Calculated properties

According to PET-OMAD-S (machine-learned potential), ScZrW4 (F-43m) has a conventional cell volume of 434.0 Å³ and a number of atoms in the cell of 24.
According to HSE06, orthorhombic La$_{2}$ZnO$_{4}$ (Cmce, No. 64) has a unit cell volume (28 atoms) of 392.6 Å³ and a volume per atom of 14.02 Å³.
According to r2SCAN+rVV10, CaBr2F8 (I422) has a cell volume V of 334.8 Å³ and a number of atoms in the cell of 22.
At the PBEsol level, orthorhombic In$_{2}$AsSb (Pmc2$_{1}$, No. 26) shows a unit cell volume (8 atoms) of 250.5 Å³.
At the PBE+D3 level, rhombohedral AgLaO$_{2}$ (R$\bar{3}$m, No. 166) shows a volume of the unit cell (hexagonal axes) of 191.5 Å³ and a number of formula units Z of 3.
According to r2SCAN, rhombohedral Pd$_{2}$As$_{3}$P (R$\bar{3}$, No. 148) has a unit cell volume (hexagonal axes) of 635.4 Å³, a number of atoms in the cell of 36 and a volume per atom of 17.65 Å³.
At the r2SCAN level, triclinic Rb$_{4}$HfO$_{4}$ (P$\bar{1}$, No. 2) shows a unit-cell volume of 410.8 Å³, a number of formula units Z of 2 and a volume per atom of 22.82 Å³.
According to CHGNet 0.3.0+D3(BJ) (machine-learned potential), rhombohedral Mg$_{2}$HgZn$_{2}$O$_{5}$ (R3m, No. 160) has a volume of the unit cell (hexagonal axes) of 394.6 Å³ and a number of formula units Z of 3.
At the r2SCAN level, monoclinic Ru$_{2}$Ni (C2/c, No. 15) shows a unit cell volume (Z = 4) of 150.4 Å³ and a volume per atom of 12.53 Å³.
At the SCAN level, antiperovskite La3InN (Pm-3m) shows a volume of the unit cell (5 atoms) of 134.2 Å³.
At the r2SCAN+rVV10 level, tetragonal CsK$_{2}$CdBr$_{5}$ (I4/mcm, No. 140) shows a unit cell volume of 1228 Å³ and a number of formula units Z of 4.
At the SevenNet-l3i5 (machine-learned potential) level, tetragonal ScPt$_{2}$Si$_{2}$ (I4/mmm, No. 139) shows a unit cell volume of 166.3 Å³ and a number of atoms in the cell of 10.
At the r2SCAN+rVV10 level, trigonal palladium(IV) oxide (P$\bar{3}$m1, No. 164) shows a unit cell volume (Z = 1) of 33.34 Å³.
At the r2SCAN level, α-PdBi$_{2}$ shows a unit cell volume (Z = 4) of 308.0 Å³.
According to r2SCAN, rhombohedral Hf$_{2}$PtNiSi$_{2}$ (R3m, No. 160) has a unit-cell volume (hexagonal axes, 18 atoms) of 311.4 Å³.
According to r2SCAN+rVV10, monoclinic Te$_{15}$Br$_{2}$Cl$_{2}$ (C2, No. 5) has a unit cell volume (Z = 2) of 1374 Å³.
According to r2SCAN+rVV10, C8H6FKO3 (P21/c) has a unit-cell volume of 796.5 Å³ and a number of atoms in the cell of 76.
At the PBEsol level, monoclinic Zn$_{7}$S$_{4}$TeSe$_{2}$ (Cm, No. 8) shows a unit cell volume of 593.5 Å³, a number of formula units Z of 2 and a volume per atom of 21.20 Å³.
According to r2SCAN, rhombohedral CuBiCl$_{4}$ (R$\bar{3}$m, No. 166) has a unit-cell volume (hexagonal axes, Z = 3) of 432.1 Å³.
At the r2SCAN level, tetragonal Ba$_{5}$Nb$_{16}$O$_{23}$F$_{2}$ (I4/mmm, No. 139) shows a unit cell volume of 1256 Å³ and a number of formula units Z of 2.
At the r2SCAN level, monoclinic IrPtP$_{3}$S (P2$_{1}$, No. 4) shows a unit cell volume of 185.2 Å³, a number of formula units Z of 2 and a volume per atom of 15.43 Å³.
According to PBEsol, rhombohedral CdMgSTe (R3m, No. 160) has a unit-cell volume (hexagonal axes) of 339.5 Å³, a number of formula units Z of 3 and a volume per atom of 28.29 Å³.
At the PBEsol level, cubic Li$_{3}$ScPd$_{4}$ (Im$\bar{3}$m, No. 229) shows a volume of the conventional unit cell (Z = 2) of 224.3 Å³.
At the MACE-MPA-0 (machine-learned potential) level, monoclinic LaPtGe$_{3}$ (P2/m, No. 10) shows a volume of the unit cell (10 atoms) of 212.6 Å³.
According to PET-MAD-S 1.6+D3(BJ) (machine-learned potential), cubic Al$_{4}$AsP$_{3}$ (P$\bar{4}$3m, No. 215) has a unit-cell volume of 166.3 Å³, a number of formula units Z of 1 and a volume per atom of 20.79 Å³.
At the r2SCAN level, In2Al5P6As (R3m) shows a unit cell volume (hexagonal axes) of 933.7 Å³ and a number of formula units Z of 3.
According to PET-OMat-S (machine-learned potential), rhombohedral SrZrPd$_{2}$As$_{2}$ (R3m, No. 160) has a unit cell volume (hexagonal axes) of 405.4 Å³, a number of atoms in the cell of 18 and a volume per atom of 22.52 Å³.
At the PET-MAD-S 1.6+D3(BJ) (machine-learned potential) level, tetragonal CaGeF$_{4}$ (P4/nmm, No. 129) shows a cell volume V of 156.9 Å³ and a number of atoms in the cell of 12.
At the PBEsol level, Au3In5Sn3Sb (Amm2) shows a cell volume V of 612.5 Å³, a number of atoms in the cell of 24 and a volume per atom of 25.52 Å³.
According to r2SCAN+D3(BJ), monoclinic TaPtS$_{4}$ (P2/m, No. 10) has a unit cell volume (6 atoms) of 119.2 Å³.
According to HSE06, orthorhombic MgZn$_{2}$S$_{2}$Se (Imm2, No. 44) has a volume of the unit cell (12 atoms) of 263.1 Å³.
At the HISS level, BaPtInGe2 (I4mm) shows a cell volume of 231.6 Å³ and a number of atoms in the cell of 10.